Computed values

We ran r2SCAN+U on Mg6NiFeO8 (space group Pmmm) and found that its hole mass (along b) is 8.4 m_e and its hole mass (along c) is 33 m_e.
We ran r2SCAN+U on Mn₂O₃ (space group C2/c) and found that its hole mass (at 13° from [10−1]) is 3.9 m_e, its hole mass (along b) is 4.1 m_e and its hole mass (at 14° from [101]) is 12 m_e.
We ran r2SCAN on Na3Cd2SbO6 (space group C2/m) and found that its hole mass (along a) is 3.4 m_e, its hole mass (along b) is 3.9 m_e and its hole mass (normal to the ab plane) is 12 m_e.
When Cs2CePd3F12 (space group R-3m) is calculated with r2SCAN, the hole mass (in the ab plane) is 3.5 m_e.
We ran r2SCAN+rVV10 on CsCuThSe₃ (space group Cmcm) and found that its hole mass (along a) is 0.52 m_e, its hole mass (along c) is 2.2 m_e and its hole mass (along b) is 20 m_e.
We ran r2SCAN+U on Rb2KUBr8 (space group P2/m) and found that its hole mass (at 2° from c) is 1.8 m_e and its hole mass (at 2° from the normal to the bc plane) is 28 m_e.
When AgSnAsS4 (space group Imma) is calculated with r2SCAN, the hole mass (along a) is 0.76 m_e, the hole mass (along b) is 1.5 m_e and the hole mass (along c) is 4.6 m_e.
When Li3Tl2RhO6 (space group C2/m) is calculated with r2SCAN, the hole mass (along b) is 2.0 m_e, the hole mass (along a) is 3.3 m_e and the hole mass (normal to the ab plane) is 7.9 m_e.
When KMnSe2 (space group P-1) is calculated with r2SCAN+rVV10, the hole mass (at 16° from a) is 0.91 m_e, the hole mass (at 11° from [111]) is 2.2 m_e and the hole mass (at 7° from [01−1]) is 17 m_e.
We ran r2SCAN+rVV10 on NdOI (space group P4/nmm) and found that its hole mass (in the ab plane) is 0.76 m_e and its hole mass (along c) is 1.6 m_e.
We ran r2SCAN+U on LaCrSbO₆ (space group Cc) and found that its hole mass (at 13° from the normal to the bc plane) is 4.4 m_e, its hole mass (at 13° from c) is 15 m_e and its hole mass (along b) is 15 m_e.
When Fr₃V₃O₈ (space group P3̄m1) is calculated with r2SCAN+U, the hole mass (in the ab plane) is 3.5 m_e.
When BeAs₂ (space group C2/c) is calculated with r2SCAN, the hole mass (at 2° from the normal to the bc plane) is 0.24 m_e, the hole mass (along b) is 0.25 m_e and the hole mass (at 2° from c) is 0.34 m_e.
We ran r2SCAN on CsNa₂SbO₄ (space group I4̄2m) and found that its hole mass (in the ab plane) is 1.7 m_e and its hole mass (along c) is 4.8 m_e.
We ran r2SCAN on Mg₃MoO₆ (space group R3) and found that its hole mass (in the ab plane) is 2.7 m_e and its hole mass (along c) is 11 m_e.
When RaPb₂O₂Te (space group P2₁/m) is calculated with r2SCAN+rVV10, the hole mass (along b) is 0.45 m_e, the hole mass (along a) is 1.2 m_e and the hole mass (normal to the ab plane) is 3.8 m_e.
We ran r2SCAN+U on In₂CrF₅ (space group P1̄) and found that its hole mass (at 5° from [1−10]) is 0.39 m_e, its hole mass (at 13° from [110]) is 0.87 m_e and its hole mass (at 6° from the normal to the ab plane) is 1.5 m_e.
We ran r2SCAN on TlBi(CO₃)₂ (space group C2/c) and found that its hole mass (along [101]) is 0.58 m_e, its hole mass (at 13° from [10−1]) is 2.9 m_e and its hole mass (along b) is 10 m_e.
When Nb₈O₃(PO₄)(P₂O₇)₇ (space group P1) is calculated with r2SCAN, the hole mass (along a) is 3.1 m_e and the hole mass (along [01−1]) is 15 m_e.
We ran r2SCAN+U+rVV10 on Rb3Tl3MnCl8 (space group R-3m) and found that its hole mass (in the ab plane) is 21 m_e and its hole mass (along c) is 6.6 m_e.
When ZrTe5 (space group Cm) is calculated with r2SCAN+rVV10, the hole mass (along a) is 0.16 m_e, the hole mass (along b) is 0.41 m_e and the hole mass (normal to the ab plane) is 6.9 m_e.
When Na₂(OH)F (space group P2₁/m) is calculated with r2SCAN+rVV10, the hole mass (along b) is 1.1 m_e and the hole mass (at 2° from [101]) is 18 m_e.
We ran r2SCAN on SmDy₂YN₄ (space group P2/m) and found that its hole mass (along b) is 0.46 m_e, its hole mass (along [101]) is 0.47 m_e and its hole mass (along [10−1]) is 0.55 m_e.
When YSnO₂N (space group P6₃cm) is calculated with r2SCAN, the hole mass (in the ab plane) is 6.0 m_e and the hole mass (along c) is 1.7 m_e.